Calculated properties

| crystal | space group | case | theory | isomer shift at Fe nuclei relative to bcc Fe [mm/s] | quadrupole splitting ΔEQ of Fe [mm/s] | zz component of the Fe electric-field-gradient tensor in its principal axis system [×10²¹ V/m²] | Fe quadrupolar asymmetry parameter ηQ |
|---|---|---|---|---|---|---|---|
| FePtAs6 | C2/m | 57Fe Mössbauer spectrum | r²SCAN | 0.21 | -0.26 | -1.44 | 0.79 |